Calculated properties

r2SCAN gives Ge3(BO3)4 (space group I-43d) a unit cell volume of 1144 Å³, a number of atoms in the cell of 76 and a volume per atom of 15.05 Å³.
r2SCAN gives Ni2AuAl (space group P4/mmm) a unit cell volume of 51.19 Å³, a number of atoms in the cell of 4 and a volume per atom of 12.80 Å³.
PBEsol predicts that T2 phase W5SiB2 has a unit cell volume of 400.0 Å³ and a number of formula units Z of 4.
vdW-DF-cx gives Pd2CuIn (space group P4/mmm) a unit cell volume (4 atoms) of 60.87 Å³ and a volume per atom of 15.22 Å³.
PBE predicts that ZnAl2CGe (space group P3m1) has a unit cell volume of 84.59 Å³ and a number of formula units Z of 1.
HSE06 predicts that CrS (space group C2/c) has a unit cell volume (8 atoms) of 139.4 Å³.
r2SCAN predicts that Ca2OSe (space group P4/nmm) has a unit cell volume (8 atoms) of 165.0 Å³.
PET-OMat-S (machine-learned potential) predicts that BeSnS2 (space group P-4m2) has a unit cell volume (Z = 1) of 87.17 Å³.
HSE06+D3 predicts that strontium iodate (Sr(IO3)2) (space group P-3) has a unit cell volume of 143.6 Å³, a number of formula units Z of 1 and a volume per atom of 15.96 Å³.
PET-OMAD-S (machine-learned potential) gives Al3PSb2 (space group P3m1) a unit cell volume (Z = 1) of 155.9 Å³.
PET-OMat-S (machine-learned potential) gives Mn3Fe2Co2 (space group Cm) a unit cell volume of 157.4 Å³ and a number of atoms in the cell of 14.
PET-OMat-S (machine-learned potential) gives MnFe2Ni3 (space group P4/mmm) a unit cell volume of 70.42 Å³, a number of atoms in the cell of 6 and a volume per atom of 11.74 Å³.
r2SCAN+D4 predicts that AgZn2AlS2O2 (space group Fmm2) has a unit cell volume (Z = 4) of 501.3 Å³ and a volume per atom of 15.66 Å³.
revPBE gives cohenite (iron carbide) a unit cell volume of 154.4 Å³ and a number of formula units Z of 4.
r2SCAN predicts that B2 YAu (space group Pm-3m) has a unit cell volume of 46.06 Å³ and a number of atoms in the cell of 2.
r2SCAN+rVV10 gives Cu2WTe4 (space group I-42m) a unit cell volume (Z = 2) of 389.3 Å³ and a volume per atom of 27.81 Å³.
PBE gives Ba5CaN2Sb2 (space group I4/mmm) a unit cell volume of 639.2 Å³, a number of formula units Z of 2 and a volume per atom of 31.96 Å³.
PET-OMAD-S (machine-learned potential) predicts that LaRu2Ge2 (space group I4/mmm) has a unit cell volume of 183.4 Å³ and a number of formula units Z of 2.
PBEsol gives strontium titanate (SrTiO3) (space group Amm2) a unit cell volume of 118.6 Å³ and a number of formula units Z of 2.
r2SCAN gives Cd3Zn3S2Se4 (space group P3m1) a unit cell volume (12 atoms) of 295.3 Å³.
GFN1-xTB (tight binding) predicts that Al2PAs (space group P3m1) has a unit cell volume of 85.77 Å³ and a number of formula units Z of 1.
r2SCAN predicts that Zn3In2Te6 (space group C2) has a unit cell volume (Z = 2) of 709.9 Å³.
mBEEF predicts that rutile vanadium dioxide (space group P42/mnm) has a unit cell volume (6 atoms) of 59.06 Å³.
r2SCAN gives ordered CsK0.5Rb0.5Se (space group P-4m2) a unit cell volume of 275.3 Å³, a number of atoms in the cell of 6 and a volume per atom of 45.89 Å³.
PBE gives TbNiIn2 (space group Cmcm) a unit cell volume (16 atoms) of 338.4 Å³.
r2SCAN gives Ti3CrPd12 (space group P4/mmm) a unit cell volume (Z = 1) of 236.8 Å³.
PET-OMAD-S (machine-learned potential) predicts that Ga3N2As (space group I-4m2) has a unit cell volume (12 atoms) of 174.5 Å³.
SevenNet-l3i5 (machine-learned potential) gives IrCo2Ga3 (space group P4/mmm) a unit cell volume (Z = 1) of 76.64 Å³.
PBE+D3(BJ) predicts that chalcopyrite CuGaS2 (space group I-42d) has a unit cell volume (16 atoms) of 294.5 Å³.
PBEsol gives SbSe2 (space group C2/c) a unit cell volume (24 atoms) of 661.9 Å³.
PBEsol gives Ti2Ge (space group I4/mcm) a unit cell volume (Z = 4) of 189.5 Å³.
r2SCAN gives NdCrAsO (space group P4/nmm) a unit cell volume (8 atoms) of 145.1 Å³.